r²SCAN+rVV10 gives In4Se5 in C2 a shear modulus of 14 GPa and a Young's modulus of 37 GPa.
r²SCAN+rVV10 predicts that C3H3N7O3 in #2 has a shear modulus of 8.7 GPa, a Young's modulus of 22.2 GPa, a Poisson ratio of 0.28, a density of 1.84 g/cm³, a hydrostatic bulk modulus of 15.3 GPa and a universal anisotropy index of 5.4.
r²SCAN+U+rVV10 gives C3H9Cl3MnN2O2 in #29 a shear modulus of 7.5 GPa, a Young's modulus of 20.0 GPa, a Poisson ratio of 0.33, a density of 1.86 g/cm³, a hydrostatic bulk modulus of 19.7 GPa and a universal anisotropy index of 0.69.
r²SCAN+rVV10 gives the titanium telluride Ti2Te3 in #148 a shear modulus of 40.6 GPa, a Young's modulus of 96.7 GPa, a Poisson ratio of 0.19, a density of 6.32 g/cm³, a hydrostatic bulk modulus of 52.2 GPa and a universal anisotropy index of 0.43.
DFT-r2SCAN gives Y8Cu in P-62m a shear modulus of 28.5 GPa, a Young's modulus of 70.3 GPa, a Poisson ratio of 0.23, a density of 4.69 g/cm³, a hydrostatic bulk modulus of 44.0 GPa and a universal anisotropy index of 0.05.
DFT-r2SCAN predicts that Sr3Al2NbO9 in P-3m1 has a shear modulus of 107 GPa, a Young's modulus of 268 GPa, a Poisson ratio of 0.25, a density of 5.31 g/cm³, a hydrostatic bulk modulus of 178 GPa and a universal anisotropy index of 0.09.
DFT-r2SCAN predicts that Y8C3NSe4 in R-3m has a shear modulus of 74.2 GPa, a Young's modulus of 181 GPa, a Poisson ratio of 0.22, a density of 5.64 g/cm³, a hydrostatic bulk modulus of 107 GPa and a universal anisotropy index of 0.13.
r²SCAN+rVV10 predicts that the copper tin arsenide CuSn2As3 in #9 has a shear modulus of 32.5 GPa, a Young's modulus of 83.8 GPa, a Poisson ratio of 0.29, a density of 5.77 g/cm³, a hydrostatic bulk modulus of 65.6 GPa and a universal anisotropy index of 0.64.
DFT-r2SCAN gives CdIrF6 in R-3 a shear modulus of 13 GPa and a Young's modulus of 35 GPa.
DFT-r2SCAN gives intermetallic BaSrSn2 in #63 a shear modulus of 22.6 GPa, a Young's modulus of 55.2 GPa, a Poisson ratio of 0.22, a density of 5.18 g/cm³, a hydrostatic bulk modulus of 31.9 GPa and a universal anisotropy index of 0.28.
DFT-r2SCAN predicts that Zn2Ge3O8 in #212 has a shear modulus of 66 GPa and a Young's modulus of 175 GPa.
DFT-r2SCAN predicts that Ba5Si2Te in I4/mcm has a shear modulus of 13.3 GPa, a Young's modulus of 33.9 GPa, a Poisson ratio of 0.27, a density of 4.66 g/cm³, a hydrostatic bulk modulus of 24.0 GPa and a universal anisotropy index of 0.75.
r²SCAN+rVV10 gives spinel MgSc2Se4 a shear modulus of 23 GPa and a Young's modulus of 61 GPa.
DFT-r2SCAN predicts that the yttrium rhodium tin silicide Y3Rh9Sn3Si2 in #189 has a shear modulus of 77.9 GPa, a Young's modulus of 202 GPa, a Poisson ratio of 0.30, a density of 9.28 g/cm³, a hydrostatic bulk modulus of 167 GPa and a universal anisotropy index of 0.04.
DFT-r2SCAN gives the strontium bismuth copper oxide SrBi4Cu3O12 in #204 a shear modulus of 59.9 GPa, a Young's modulus of 158 GPa, a Poisson ratio of 0.32, a density of 8.11 g/cm³, a hydrostatic bulk modulus of 147 GPa and a universal anisotropy index of 0.14.
DFT-r2SCAN predicts that intermetallic LaPt4Cu in #187 has a shear modulus of 59.8 GPa, a Young's modulus of 161 GPa, a Poisson ratio of 0.35, a density of 15 g/cm³, a hydrostatic bulk modulus of 179 GPa and a universal anisotropy index of 0.05.